Calculated properties

MnSi₂ (space group Fddd, No. 70) | r2SCAN | unit cell volume (24 atoms): 279.4 Å³
Sc₅Al₂P₇ (space group C2/m, No. 12) | vdW-DF-cx | unit cell volume: 501.3 Å³ | number of atoms in the cell: 28 | volume per atom: 17.90 Å³